tetragonal Ba2CrTiO6 (space group I4/mmm) by r2SCAN+U → distance to the convex hull 63 meV atom⁻¹, ρ_calc 6.29 g/cc